With r2SCAN, we obtain for a (201)-oriented surface of Sc4S3 (Cmmm) (terminated by Sc4S3 over Sc4S3) a WF of 2.86 eV.

Calculations on holes in Na3P3O6N3H3·H2O (C2) with HSE06 with spin–orbit coupling (remark: The holes are so heavy that they may hop rather than move in bands, which the calculation assumes) yield a peak relaxation-time-normalized power factor at 300 K of 2.6 ×10¹⁰ W/(m K² s), a peak relaxation-time-normalized power factor at 600 K of 2.4 ×10¹⁰ W/(m K² s) and a peak relaxation-time-normalized power factor at 900 K of 2.6 ×10¹⁰ W/(m K² s).

With r2SCAN, we obtain for In4Ti2Y (I4/mmm) a mean Bader basin volume V_Bader of Y of 17.7 Å^3, a mean Bader basin volume V_Bader of Ti of 14.3 Å^3 and a mean Bader basin volume V_Bader of In of 26.9 Å^3.

Calculations on Co10BaAs6 (Pnma) with r2SCAN yield a 5p orbital population per Ba atom (occupied states) of 6.0, a Ba 5p-band center vs. EF (occupied states) of -13.49 eV, a 3d orbital population per Co atom (occupied states) of 7.9, a Co 3d-band center vs. EF (occupied states) of -2.12 eV, a 4s orbital population per As atom (occupied states) of 1.6 and an As 4s-band center vs. EF (occupied states) of -12.20 eV.